Computed values

* UCu4Ag (F-43m): r²SCAN density of electronic states at ε$_F$ 0.64 per eV per atom
* Sc$_3$HfCo$_4$ (Pmmm), under biaxial strain of +1.5% in the (001) plane: BEEF-vdW net spin moment 0.2 μB/atom
* Ge5Te4S (Imm2), holes: HSE06 + spin-orbit coupling Seebeck coefficient at 900 K and a carrier concentration of 1e+18 cm⁻³ 174 μV K⁻¹, Seebeck coefficient at 900 K and a carrier concentration of 1e+19 cm⁻³ 329 μV K⁻¹, Seebeck coefficient at 900 K and a carrier concentration of 1e+20 cm⁻³ 219 μV K⁻¹, Seebeck coefficient at 900 K and a carrier concentration of 1e+21 cm⁻³ 99 μV K⁻¹
* ZrO$_2$ (Pca2$_1$), Y at the Zr position (YZr), substitution level 1/8: HSE06 calculated largest gap near E$_F$ 3.954 eV, calculated HOMO-LUMO energy gap ΔE$_{HL}$ 1.251 eV, total magnetization of the cell 1 Bohr magnetons, largest local spin magnetic moment μ$_{spin}$ 0.467 Bohr magnetons; vs measured: undoped ZrO2 (phase not stated): band gap 5.8 eV (indirect)
* Rh3Pd (I4/mmm): optB88-vdW D(E) averaged from about 0.2 eV below to about 0.2 eV above E$_F$ 1.519 states/eV per atom, average electron speed at the Fermi level 3.461 10⁵ m/s
* wurtzite ZnO (P6$_3$mc), S–Sn complex (SO–SnZn): r²SCAN trap level E$_t$ − E$_v$ (0/+2) 1.50 eV
* Ga-I: r²SCAN orbital-resolved DOS at E$_F$ for Ga 4s (eV⁻¹ per Ga atom) 0.027, orbital-resolved DOS at E$_F$ for Ga 4p (eV⁻¹ per Ga atom) 0.13
* (211) CsCl-type SrS surface, top layer SrS, then SrS, from the bulk band edges: HSE06 surface IP 4.5 eV
* Ba$_4$SnP$_4$ (P4$_2$/nmc): r2SCAN+rVV10 single-crystal elastic constant C11 67.7 GPa, single-crystal elastic constant C12 36.4 GPa, single-crystal elastic constant C13 29.3 GPa, single-crystal elastic constant C33 65.8 GPa, single-crystal elastic constant C44 17.9 GPa, single-crystal elastic constant C66 32.5 GPa
* FeIrAs (P$\bar{6}$2m): SevenNet-0 (machine-learned potential) volume per atom 15 Å³ per atom
* Tb$_3$AlC (Pm$\bar{3}$m): r²SCAN plasma frequency 0.77 eV, root-mean-square Fermi velocity 1.93 ×10⁵ m/s, product of resistivity and mean free path 194 ×10⁻¹⁶ Ω m²
* Mn$_2$Mo$_3$Pt$_2$Ni$_3$ (P4/mmm), biaxially strained by +2% in the (110) plane, cell otherwise fixed: BEEF-vdW D(E) averaged from about 0.2 eV below to about 0.2 eV above E$_F$ 0.837 states/eV per atom, spin polarisation in the vicinity of the Fermi level -6.98 %, largest local spin magnetic moment μ$_{spin}$ 3.564 Bohr magnetons
* Tb$_3$MgCd$_2$ (Cmmm): r²SCAN Drude plasma frequency calculated with r2SCAN 3.06 eV, r2SCAN resistivity of a square wire of width 8 nm at 300 K 78.3 μΩ·cm, ρ$_{ph}$(77 K) from Ziman's formula with r2SCAN 13.85 μΩ·cm, τ$_{Drude}$ (300 K, r2SCAN) 7.9 fs, r2SCAN relative temperature coefficient of the electron-phonon resistivity, d(ln ρ)/dT, at 300 K 0.345 % per K, electrical resistivity anisotropy ratio (max/min) 1.16
* Sr$_2$ScTaO$_6$ (P2$_1$/c), Li at the Sr position (LiSr), in the growth environment that most promotes this defect: r2SCAN with HSE06 band edges E$_{form}$ (E$_F$ at midgap) 0.50 eV
* ordered FeSb$_{0.5}$As$_{1.5}$ (Pm): r2SCAN + spin-orbit coupling spin magnetization μ₀M 0.11 T
* Rh$_4$Sn$_5$ (Fmmm): r²SCAN orbital-resolved DOS at E$_F$ for Rh 4d (eV⁻¹ per Rh atom) 0.35, orbital-resolved DOS at E$_F$ for Sn 5s (eV⁻¹ per Sn atom) 0.043, orbital-resolved DOS at E$_F$ for Sn 5p (eV⁻¹ per Sn atom) 0.25
* wolframite-type InVO4 (P2/c), interstitial In: r2SCAN with HSE06 band edges (remark: further charges may be stable) full width at half maximum of the emission band at 300 K for hole capture at charge +2 0.45 eV
* Ag$_2$SiP$_2$ (I$\bar{4}$2d): HSE06 calculated E$_g$ (direct) 1.13 eV, volumetric mass density 5.38 g/cc, E$_{hull}$ (compound itself excluded from the hull) 217 meV per atom
* titanium zinc boride Ti3ZnB4 (P-6m2): r²SCAN volumetric mass density 4.91 g/cc, E$_{hull}$ (compound itself excluded from the hull) 66 meV per atom, E$_{coh}$ per atom 5.88 eV/atom, DOS at E$_F$ 0.29 per eV per atom
* BaPt$_2$CuZn$_4$ (R$\bar{3}$m): r²SCAN magnitude of e²qQ/h at the Cu site 9.11 MHz, highest pure quadrupole resonance frequency of copper 4.55 MHz
* Mn$_2$FeGe (F$\bar{4}$3m): HSE06 (remark: doubtful) min. optical phonon freq. at Γ (imag. as negative) 137.6 1/cm
* ordered Hf$_{0.5}$Zr$_{0.5}$O$_2$ (I4$_1$md): r²SCAN EFG tensor eigenvalue V$_{zz}$ for Hf 15.4 ×10²¹ V/m², η$_Q$(Hf) 0.04, magnitude of e²qQ/h at the Hf site 1253 MHz, highest pure quadrupole resonance frequency of hafnium 268 MHz, EFG tensor eigenvalue V$_{zz}$ for Zr 6.01 ×10²¹ V/m², η$_Q$(Zr) 0.02
* CrPd$_9$Au$_2$ (I4/mmm), I4/mmm ordering, 67% unlike pairs: mBEEF (remark: doubtful: it includes the strain energy of another functional's geometry) E − E(P4/mmm ordering) 8.191 meV per atom
* Fr$_2$SrV$_4$O$_{12}$ (P4/mmm), for T = 300 K: r2SCAN+U thermal-conductivity-weighted median phonon group velocity 1.9 km/s